DFT results

NiRhGe2 in Pmc2_1 by DFT-r2SCAN → free-carrier plasma energy without interband screening 3.54 eV, unscreened plasma energy (minimum over polarisation directions) 2.59 eV, lowest bulk plasmon energy 19.61 eV, fraction of incident sunlight absorbed by an opaque specimen 48 %, visible light transmittance of a 10 nm film 21 %, bandwidth of hyperbolic dispersion 0.00 eV
Pt5InAs in P4/mmm by DFT-r2SCAN → free-carrier plasma energy without interband screening 3.06 eV, unscreened plasma energy (minimum over polarisation directions) 2.84 eV, lowest bulk plasmon energy 18.46 eV, −ε_1/ε_2 at 633 nm 0.06, fraction of incident sunlight absorbed by an opaque specimen 38 %, visible light transmittance of a 10 nm film 14 %
Mg4Pt2In5 in P2/m by DFT-r2SCAN → free-carrier plasma energy without interband screening 5.77 eV, unscreened plasma energy (minimum over polarisation directions) 4.88 eV, lowest bulk plasmon energy 10.87 eV, −ε_1/ε_2 at 633 nm 1.3, fraction of incident sunlight absorbed by an opaque specimen 19 %, visible light transmittance of a 10 nm film 20 %
PdPt2Al2 in P4/mbm by DFT-r2SCAN → free-carrier plasma energy without interband screening 5.64 eV, unscreened plasma energy (minimum over polarisation directions) 4.98 eV, lowest bulk plasmon energy 15.72 eV, −ε_1/ε_2 at 633 nm 0.12, fraction of incident sunlight absorbed by an opaque specimen 38 %, visible light transmittance of a 10 nm film 25 %